{"formula": "NbSbSe4", "sg": "P-1", "xc": "r²SCAN+rVV10", "net magnetic moment μ [μB per atom]": 0.00}
{"formula": "Ti6VO12", "sg": "P-1", "xc": "r²SCAN+U", "net magnetic moment μ [μB per atom]": 0.26}